Computed values

DFT (PBEsol) predicts that ReO3-type WO3 has a cell volume V of 54.67 Å³ and a number of atoms in the cell of 4.

r²SCAN+rVV10 gives BiAg3Te4 (space group I-42m) a volume of the conventional unit cell of 532.2 Å³ and a number of formula units Z of 2.